Calculated properties

In4Cu4BiSb3 in P-43m; r2SCAN-L; unit cell volume: 276.1 Å³; number of atoms in the cell: 12; volume per atom: 23.01 Å³
AcPo in Fm-3m; r2SCAN+rVV10; volume of the unit cell (8 atoms): 317.2 Å³